crystal, space group, theory, distance to the convex hull [meV per atom], mass density [g/cm³], formation energy E_f calculated with spin–orbit coupling (SOC) [eV/atom]
Cs2PbAt2Cl2, I4/mmm, r2SCAN+rVV10, 0.0, 5.21, -1.500